Simulation summary

According to DFT (r2SCAN), GaS2BrO8 [C2/m] has a nearest-neighbour S–O distance of 1.46 Å, a nearest-neighbour Ga–O distance of 1.93 Å and a nearest-neighbour Br–O distance of 2.06 Å. At the r2SCAN+rVV10 level, Pr2BiTe [I41/amd] shows a V/N of 33.7 A^3/atom. According to DFT (r2SCAN), ZrNbGa [P4/nmm] has a formation energy from the elements of -0.50 eV per atom. At the GW (G0W0 from r2SCAN) level, BaSr2In6O12 [P-6] shows a computed smallest direct gap of 3.91 eV, a quasiparticle renormalization factor Z at the VBM of 0.77, a Z factor at the conduction band edge of 0.83, a computed Eg (with SOC) of 3.80 eV and a computed minimum direct band gap with spin-orbit coupling of 3.90 eV. According to r2SCAN+rVV10 with HSE06 band edges, substitutional indium on the tin site in SnGeS3 [P2_1/c] (in the growth that favours it most) has a ΔEf(q = +1) with the Fermi energy at the VBM of 0.15 eV, a ΔEf(q = 0) with the Fermi energy at the VBM of 0.91 eV and a ΔEf(q = -1) with the Fermi energy at the VBM of 1.78 eV. According to DFT (r2SCAN), uranium trisilicide [Pm-3m] has a total magnetic moment per atom of 0.00 Bohr magnetons per atom. At the DFT (r2SCAN) level, MnTa4C2S4 [P2/m] shows a total magnetic moment per atom of 0.00 Bohr magnetons per atom. At the DFT (r2SCAN) level, Li2GdIO6 [R-3] shows a paramagnetic Curie–Weiss temperature of -0.53 K. According to r2SCAN+rVV10, Fm-3m SrSe(100) on Fm-3m RbH(100) has a work of separation (WoS) of 0.246 J m⁻², a shortest distance across the interface of 2.69 Å and an interface dipole potential of 1.08 eV. At the DFT (r2SCAN) level, Li3RhH4 [Cmcm] shows a hull distance of 0.0 meV atom⁻¹, a cohesive energy of 2.91 eV per atom and a crystal density of 2.90 g/cm^3. At the DFT (r2SCAN) level, YCo4Si [P-6m2] shows an ε2 at 0.5 eV excluding the intraband (Drude) term of 68, an ε2 at 0.75 eV excluding the intraband (Drude) term of 49, an ε2 at 1 eV excluding the intraband (Drude) term of 40, an ε2 at 1.25 eV excluding the intraband (Drude) term of 40, an ε2 at 1.5 eV excluding the intraband (Drude) term of 28 and an ε2 at 2 eV excluding the intraband (Drude) term of 22. At the DFT (r2SCAN) level, Ba2Ir2S5 [P-1] shows a V/N of 25.8 A^3/atom.